Within HSE06 + spin-orbit coupling, free holes in α-NaFeO2-type BiKS2 is found to have a Seebeck coefficient at 600 K (doping 1e+18 per cm³) of 838 μV/K, a Seebeck coefficient at 600 K (doping 1e+19 per cm³) of 640 μV/K, a Seebeck coefficient at 600 K (doping 1e+20 per cm³) of 442 μV/K and a Seebeck coefficient at 600 K (doping 1e+21 per cm³) of 242 μV/K.
Free holes in ordered CuGaTe0.5S1.5 (C2) was studied in HSE06 + spin-orbit coupling, where its Seebeck coefficient at 600 K (doping 1e+18 per cm³) equals 646 μV/K, its Seebeck coefficient at 600 K (doping 1e+19 per cm³) equals 450 μV/K, its Seebeck coefficient at 600 K (doping 1e+20 per cm³) equals 267 μV/K and its Seebeck coefficient at 600 K (doping 1e+21 per cm³) equals 131 μV/K.
Within HSE06 + spin-orbit coupling, free holes in MoCu2O4 (Fd-3m) is found to have a Seebeck coefficient at 600 K (doping 1e+18 per cm³) of 851 μV/K, a Seebeck coefficient at 600 K (doping 1e+19 per cm³) of 653 μV/K, a Seebeck coefficient at 600 K (doping 1e+20 per cm³) of 455 μV/K and a Seebeck coefficient at 600 K (doping 1e+21 per cm³) of 264 μV/K.
Free carriers (electrons) in ordered Sr0.8Ca0.2Te (I4/mmm) was studied in r2SCAN + spin-orbit coupling, where its Seebeck coefficient at 600 K (doping 1e+18 per cm³) equals -570 μV/K, its Seebeck coefficient at 600 K (doping 1e+19 per cm³) equals -373 μV/K, its Seebeck coefficient at 600 K (doping 1e+20 per cm³) equals -184 μV/K and its Seebeck coefficient at 600 K (doping 1e+21 per cm³) equals -53 μV/K.
Within r2SCAN + spin-orbit coupling, free carriers (electrons) in La2CN3Cl (Cmmm) is found to have a Seebeck coefficient at 600 K (doping 1e+18 per cm³) of -618 μV/K, a Seebeck coefficient at 600 K (doping 1e+19 per cm³) of -421 μV/K, a Seebeck coefficient at 600 K (doping 1e+20 per cm³) of -236 μV/K and a Seebeck coefficient at 600 K (doping 1e+21 per cm³) of -92 μV/K.
Within HSE06 + spin-orbit coupling, electrons in CdBeSe2 (I-42d) is found to have a Seebeck coefficient at 600 K (doping 1e+18 per cm³) of -370 μV/K, a Seebeck coefficient at 600 K (doping 1e+19 per cm³) of -184 μV/K and a Seebeck coefficient at 600 K (doping 1e+20 per cm³) of -59 μV/K.
Free carriers (electrons) in IrSnCuS4 (Imma) was studied in r2SCAN + spin-orbit coupling (remark: The undoped crystal's own electrons and holes change the coefficient by 10 μV/K or more up to 10¹⁸ per cm³ at 900 K, and the second set's often at heavier doping and lower temperature too. Those values hang on the gap, and on giving electrons and holes the same relaxation time. r2SCAN usually makes a gap too narrow. HSE06 gives these bands a gap of 1.54 eV), where its Seebeck coefficient at 600 K (doping 1e+18 per cm³) equals -502 μV/K, its Seebeck coefficient at 600 K (doping 1e+19 per cm³) equals -307 μV/K, its Seebeck coefficient at 600 K (doping 1e+20 per cm³) equals -143 μV/K and its Seebeck coefficient at 600 K (doping 1e+21 per cm³) equals -84 μV/K.
Free carriers (electrons) in α-Ta2C was studied in HSE06 + spin-orbit coupling, where its Seebeck coefficient at 600 K (doping 1e+18 per cm³) equals -60 μV/K, its Seebeck coefficient at 600 K (doping 1e+19 per cm³) equals -60 μV/K, its Seebeck coefficient at 600 K (doping 1e+20 per cm³) equals -59 μV/K and its Seebeck coefficient at 600 K (doping 1e+21 per cm³) equals -52 μV/K.
Within r2SCAN + spin-orbit coupling, holes in hexagonal BaTiS3 (P63/mmc) (remark: The undoped crystal's own electrons and holes change the coefficient by 10 μV/K or more up to 10²⁰ per cm³ at 300 K, up to 10²⁰ at 600 K and up to 10²¹ at 900 K, and the second set's often at heavier doping and lower temperature too. Those values, of which some even have their sign reversed, hang on the overlap, and on giving electrons and holes the same relaxation time. r2SCAN can close a real gap. HSE06 gives these bands a gap of 0.17 eV) is found to have a Seebeck coefficient at 600 K (doping 1e+18 per cm³) of -12 μV/K, a Seebeck coefficient at 600 K (doping 1e+19 per cm³) of -5 μV/K, a Seebeck coefficient at 600 K (doping 1e+20 per cm³) of 57 μV/K and a Seebeck coefficient at 600 K (doping 1e+21 per cm³) of 133 μV/K.
Within HSE06 + spin-orbit coupling, electrons in SrMg2Sb2 (P-3m1) is found to have a Seebeck coefficient at 600 K (doping 1e+18 per cm³) of -595 μV/K, a Seebeck coefficient at 600 K (doping 1e+19 per cm³) of -397 μV/K, a Seebeck coefficient at 600 K (doping 1e+20 per cm³) of -208 μV/K and a Seebeck coefficient at 600 K (doping 1e+21 per cm³) of -62 μV/K.
Within HSE06 + spin-orbit coupling, electrons in Ca3Ir(CN)3 (P63/m) is found to have a Seebeck coefficient at 600 K (doping 1e+18 per cm³) of -548 μV/K, a Seebeck coefficient at 600 K (doping 1e+19 per cm³) of -352 μV/K, a Seebeck coefficient at 600 K (doping 1e+20 per cm³) of -168 μV/K and a Seebeck coefficient at 600 K (doping 1e+21 per cm³) of -48 μV/K.
Within r2SCAN + spin-orbit coupling, free carriers (electrons) in ZnSr2AsP (Cmc2_1) is found to have a Seebeck coefficient at 600 K (doping 1e+18 per cm³) of -483 μV/K, a Seebeck coefficient at 600 K (doping 1e+19 per cm³) of -296 μV/K, a Seebeck coefficient at 600 K (doping 1e+20 per cm³) of -144 μV/K and a Seebeck coefficient at 600 K (doping 1e+21 per cm³) of -63 μV/K.
Free carriers (electrons) in Tl3BSe3 (P2_1/m) was studied in HSE06 + spin-orbit coupling, where its Seebeck coefficient at 600 K (doping 1e+18 per cm³) equals -571 μV/K, its Seebeck coefficient at 600 K (doping 1e+19 per cm³) equals -374 μV/K, its Seebeck coefficient at 600 K (doping 1e+20 per cm³) equals -190 μV/K and its Seebeck coefficient at 600 K (doping 1e+21 per cm³) equals -55 μV/K.
Free holes in 6H-ZnS was studied in r2SCAN + spin-orbit coupling, where its Seebeck coefficient at 600 K (doping 1e+18 per cm³) equals 664 μV/K, its Seebeck coefficient at 600 K (doping 1e+19 per cm³) equals 466 μV/K and its Seebeck coefficient at 600 K (doping 1e+20 per cm³) equals 274 μV/K.
Within HSE06 + spin-orbit coupling, free holes in SnCdSbP (Cc) is found to have a Seebeck coefficient at 600 K (doping 1e+18 per cm³) of 501 μV/K, a Seebeck coefficient at 600 K (doping 1e+19 per cm³) of 316 μV/K, a Seebeck coefficient at 600 K (doping 1e+20 per cm³) of 167 μV/K and a Seebeck coefficient at 600 K (doping 1e+21 per cm³) of 69 μV/K.
Holes in SrSnS3 (Pnma) was studied in HSE06 + spin-orbit coupling, where its Seebeck coefficient at 600 K (doping 1e+18 per cm³) equals 677 μV/K, its Seebeck coefficient at 600 K (doping 1e+19 per cm³) equals 479 μV/K, its Seebeck coefficient at 600 K (doping 1e+20 per cm³) equals 281 μV/K and its Seebeck coefficient at 600 K (doping 1e+21 per cm³) equals 94 μV/K.